PBEsol run on titanium(IV) oxide(B) in C2/m, monoclinic, (001) surface plane, 18.8 Å thin film finished: E_vac − E_CBM = 4.42 eV; vs experimental value: TiO2 (rutile, P42/mnm): surface electron affinity = 3.9 eV (approximate)
PBEsol run on anti-K2NiF4-type Ca4Bi2O, (100) surface plane, 4.7 Å thin film finished: E_vac − E_CBM = 2.64 eV
HSE06@PBE run on rutile HfO2 in P42/mnm, (100) surface, 4.9 Å film finished: E_vac − E_CBM = 3.07 eV; vs experimental value: HfO2 (phase not stated): surface electron affinity = 2.5 eV
LDA run on PtSSe, 2D slab, bilayer, parallel stacking, Se over Se (remark: doubtful) finished: E_vac − E_CBM = 5.58 eV
PBEsol run on rhombohedral Al5P3N2 in R3m, rhombohedral, (11-20) surface plane, 3.6 Å thin film finished: E_vac − E_CBM = 3.53 eV
LDA run on Al2GeSiO7 in Cm, (010) surface, 11.8 Å film finished: E_vac − E_CBM = 4.45 eV
PBEsol run on trigonal HgZnS2 in P3m1, trigonal, (11-20) surface plane, 7.9 Å thin film finished: E_vac − E_CBM = 4.38 eV
PW91 run on rhombohedral In2NAs in R3m, rhombohedral, (11-20) surface plane, 7.7 Å thin film finished: E_vac − E_CBM = 4.46 eV
HSE06@PBE run on orthorhombic CdHgZnTe3 in Imm2, orthorhombic, (100) surface plane, 4.5 Å thin film finished: E_vac − E_CBM = 3.26 eV
HSE06 run on muriate of potash, slab model of the (110) surface, ~8 Å thick, outermost K replaced by Rb finished: E_vac − E_CBM = 0.93 eV
LAK run on gallium(III) antimonide-I, (110) surface plane, 10.8 Å thin film finished: E_vac − E_CBM = 3.85 eV; vs experimental value: surface electron affinity = 4.06 eV (single crystal, (110) face, photoelectric threshold minus gap)
LDA run on orthorhombic Ga3AsSb2 in Imm2, orthorhombic, (010) surface plane, 12.9 Å thin film finished: E_vac − E_CBM = 4.54 eV
PBEsol run on rhombohedral SnSiGe2 in R3m, rhombohedral, (11-20) surface plane, 4.1 Å slab, dangling bonds saturated with H finished: E_vac − E_CBM = 3.12 eV
r²SCAN+D3(BJ) run on InGaSe2 in P3m1, sheet, 1 layer (remark: doubtful) finished: E_vac − E_CBM = 4.28 eV
rev-vdW-DF2 run on Ge2Sb2S5, sheet, two layers, turned 180°, S over a deeper S finished: E_vac − E_CBM = 5.08 eV